## Pr12Ni6Tl in Im-3
DFT-r2SCAN results
energy of formation: -0.2 eV/atom

## tetragonal gallium tantalum nitride GaTa<sub>3</sub>N<sub>6</sub> in P4/nmm
DFT-r2SCAN results
energy of formation: -0.9 eV/atom

## tetragonal ordered InP<sub>0.5</sub>Sb<sub>0.5</sub> in I-42d
MACE-MPA-0 (machine-learned potential) results
energy of formation: -0.2 eV/atom

## Lu2Os2O7 in Fd-3m
DFT-PBEsol results
remark: doubtful: two programs disagree under PBEsol
energy of formation: -2.1 eV/atom